Calculated properties

Mn3Fe3SiP2 (P-62m) was studied in PBE, where its total spin moment equals 12.93 μB/formula unit. Within PBEsol, Co5Ni3Cu2 (Amm2) (remark: another spin order may be lower) is found to have a total spin moment of 10.16 μB per formula unit.